First-principles data

| Crystal | Space group | Theory | Result |
|---|---|---|---|
| Sc2Ir3Ge | #166 | r²SCAN | DOS(EF) 0.61 per eV per atom |
| BaLa2VO5 | Immm | r²SCAN+U | formation energy relative to the convex hull 24 meV/atom; density ρ 6.43 g/cm^3 |
| KBaPS4 | #62 | r²SCAN+rVV10 | vibrational free energy at 50 K 39 meV/atom; vibrational free energy at 100 K 34 meV/atom; vibrational free energy at 200 K 13 meV/atom; vibrational free energy at 298 K -17 meV/atom; vibrational free energy at 600 K -150 meV/atom; vibrational free energy at 1000 K -385 meV/atom |
| Mn2Co3Ni3 | P4mm | HSE06 | largest atomic spin magnetic moment 3.872 μ_B |